Computed values

1. triclinic GeC₂Sn₃Si₂ (space group P1, #1): r²SCAN alloy formation enthalpy from the Cm parent compounds Ge₃Sn₃Si₂ and C₃Sn₃Si₂ 31.27 meV/atom